Computed values

The (010) surface of Ag2CdSnTe3S (Cm) (ending in Ag over 2 Te, from the bulk band edges) was studied in r2SCAN+rVV10, where its surface electron affinity equals 5.2 eV.
An ultrathin sheet of monoclinic Pt1 S8 Se2 Sn4 (Cm, monoclinic) (1-layer slab) was studied in r2SCAN+D3(BJ), where its surface electron affinity equals 4.9 eV.
The (110) surface of InAl2N3 (Cmc21) (ending in InAlN over N, from the bulk band edges) was studied in HSE06, where its surface electron affinity equals 2.8 eV.
an orthorhombic ordered Rb0.5Li0.5Br(100) slab (Cmcm, orthorhombic) (top layer RbLiBr2, then RbLiBr2, from the bulk band edges) was studied in r2SCAN+rVV10, where its surface electron affinity equals 1.6 eV.
Within PBEsol, an ultrathin sheet of Bi1 F1 S1 (remark: doubtful) is found to have an electron affinity of 5.0 eV.
a hexagonal Bi2 O6 Sr1(10-12) slab (P6_3/mcm, hexagonal) (top layer O, then O and Bi, from the bulk band edges) was studied in r2SCAN, where its surface electron affinity equals 5.8 eV.
The (201) surface of GeVTe6 (C2/m) (ending in half a plane of Te over Te, Te, half a plane of Te and V, from the bulk band edges) was studied in r2SCAN+rVV10, where its surface electron affinity equals 4.5 eV.
Within HSE03, the (110) surface of La3NTeSe (P21/m) (3.8 Å film) is found to have a surface electron affinity of 2.6 eV.
Within HSE06, a rhombohedral Cd2 Mg2 S3 Te1(11-20) slab (R3m, rhombohedral) (10.5 Å thick layer) is found to have a surface electron affinity of 3.7 eV.
The (10-14) surface of K3(CO3)F (R-3c) (ending in K over O, from the bulk band edges) was studied in r2SCAN, where its surface electron affinity equals -1.2 eV.
Within r2SCAN+rVV10, the (110) surface of Cu3In3SiSe8 (P-4) (ending in Cu2In2Se4 over 2 Se, from the bulk band edges) is found to have a surface electron affinity of 4.8 eV.
Within r2SCAN+rVV10, a monoclinic F2 O1 Sn2(100) slab (C2/m, monoclinic) (top layer Sn, then 2 F, from the bulk band edges) is found to have a surface electron affinity of 2.4 eV.
Within r2SCAN, an orthorhombic bismuth tungsten oxide(100) slab (Aea2, orthorhombic) (top layer half a layer of O, then O, from the bulk band edges) is found to have a surface electron affinity of 4.8 eV.
Within r2SCAN, a tetragonal As1 Au1 Sr1(110) slab (I4_1md, tetragonal) (4.6 Å thick layer) is found to have a surface electron affinity of 3.3 eV.
Within r2SCAN, a double perovskite Sr2CaTeO6(001) slab (top layer O, then 2 Sr, from the bulk band edges) is found to have a surface electron affinity of 0.6 eV.
The (010) surface of Mg2OSe (Pmmn) (ending in Mg2OSe over Mg2OSe, from the bulk band edges) was studied in HSE06, where its surface electron affinity equals 1.5 eV.